Simulation summary

DFT-PBEsol predicts that V2BiScO8 (I-4m2, no. 119) has an average high-frequency dielectric constant of 5.577, a direction-averaged n(0) of 2.362 and an optical anisotropy Δn (ne − no) of 0.273. DFT-r2SCAN predicts that MgSrBaAs2 (Cm, no. 8) has an average high-frequency dielectric constant of 7.732 and a direction-averaged n(0) of 2.781. DFT-r2SCAN gives AgLi2PSe4 (I-42m, no. 121) an average high-frequency dielectric constant of 5.903 and a direction-averaged n(0) of 2.430. r2SCAN+D3(BJ) gives Te4As3PS2 (Cm, no. 8) (remark: doubtful) an average high-frequency dielectric constant of 25.91 and a direction-averaged n(0) of 5.090. DFT-PBEsol gives Bi3In4SbS12 (Pm, no. 6) an average high-frequency dielectric constant of 10.47 and a direction-averaged n(0) of 3.236. DFT-PBEsol predicts that Mg6NPSb2 (Fm-3m, no. 225) (remark: doubtful) has an average high-frequency dielectric constant of 15.68 and a direction-averaged n(0) of 3.960. DFT-PBEsol gives AlZnSbTe (R3m, no. 160) (remark: doubtful) an average high-frequency dielectric constant of 10.56 and a direction-averaged n(0) of 3.249. DFT-r2SCAN gives In3Sc3BN7 (R3m, no. 160) (remark: doubtful) an average high-frequency dielectric constant of 9.780 and a direction-averaged n(0) of 3.127. r2SCAN+D3(BJ) gives AlInS2 (Ima2, no. 46) an average high-frequency dielectric constant of 7.611 and a direction-averaged n(0) of 2.759. GAM gives ZnCdCs2F6 (Fm-3m, no. 225) an average high-frequency dielectric constant of 2.537, a direction-averaged n(0) of 1.593 and an optical anisotropy Δn (ne − no) of 0.000. DFT-r2SCAN predicts that Ge2N2O (Cmc2_1, no. 36) has an average high-frequency dielectric constant of 3.834 and a direction-averaged n(0) of 1.958. In experiments on Ge2N2O (phase not stated), the refractive index is 1.8 (film, GeO2 layer nitrided by long ammonia anneal). DFT-PBEsol predicts that tricalcium tungstate (Ca3WO6) (C2/m, no. 12) (uniaxial [100] strain of -3%) has an average high-frequency dielectric constant of 4.455 and a direction-averaged n(0) of 2.111. DFT (LDA) gives MgCdZnSe3 (P3m1) (remark: doubtful) an average high-frequency dielectric constant of 6.976 and a direction-averaged n(0) of 2.641. DFT-PBEsol predicts that SnNiLuLi (F-43m, no. 216) (remark: doubtful) has an average high-frequency dielectric constant of 22.70 and a direction-averaged n(0) of 4.765. DFT-PBEsol gives LiGeBiSe3 (P3m1, no. 156) (remark: doubtful) an average high-frequency dielectric constant of 17.52 and a direction-averaged n(0) of 4.186. DFT-r2SCAN gives BiTeF (P63mc) (+2% biaxial strain in the (0001) plane, other dimensions held) an average high-frequency dielectric constant of 7.945 and a direction-averaged n(0) of 2.819. DFT-PBEsol gives KNa3C4N4 (Pm) an average high-frequency dielectric constant of 1.671 and a direction-averaged n(0) of 1.293. DFT-PBEsol predicts that B5P2AsSb2 (C2, no. 5) has an average high-frequency dielectric constant of 10.89 and a direction-averaged n(0) of 3.300. DFT-PBEsol gives Ba4N2FI (R-3m) (remark: doubtful) an average high-frequency dielectric constant of 5.899 and a direction-averaged n(0) of 2.429. DFT-PBEsol gives Ca2BaBr6 (P-31m, no. 162) an average high-frequency dielectric constant of 3.162, a direction-averaged n(0) of 1.778 and an optical anisotropy Δn (ne − no) of -0.020. DFT-PBEsol gives AuLi5O2Te (P4/mmm, no. 123) (remark: doubtful) an average high-frequency dielectric constant of 5.076 and a direction-averaged n(0) of 2.253. DFT-PBEsol gives Pt2CdMgO6 (R3, no. 146) (remark: doubtful) an average high-frequency dielectric constant of 11.00 and a direction-averaged n(0) of 3.316. EV93 gives K2AuCuS2 (C2/m) an average high-frequency dielectric constant of 4.442 and a direction-averaged n(0) of 2.108. DFT-r2SCAN predicts that ZnMg5S3Se3 (R3, no. 146) has an average high-frequency dielectric constant of 4.266, a direction-averaged n(0) of 2.065 and an optical anisotropy Δn (ne − no) of 0.030.